formula & method & bulk modulus [GPa] \\
\hline
Sb2Te3 & experiment & 44.8 \\
Mg0.73Fe0.26O (Fm-3m, halite) & experiment & 158 \\
LiH (adiabatic, 7Li isotope, 0 K) & experiment & 33.1 \\
Fe (P63/mmc, hcp, high-pressure phase, third-order Birch-Murnaghan fit extrapolated to zero pressure, 298 K) & experiment & 129 \\
CaCO3 (calcite) & experiment & 73.2 \\
Mg (300 K) & experiment & 35.3 \\